Simulation summary

Formula & Symmetry & Theory & Voigt–Reuss–Hill shear modulus [GPa] & Hill-averaged Young's modulus [GPa] & Elastic tensor component C$_{11}$ [GPa] & Elastic tensor component C$_{12}$ [GPa] & Elastic tensor component C$_{13}$ [GPa] & Elastic tensor component C$_{33}$ [GPa] \\
\hline
Fe$_{6}$ZnSi & R$\bar{3}$m & PET-OMat-S (machine-learned potential) & 57.59 & 146.4 & 240.8 & 50.29 & 18.09 & 305.7 \\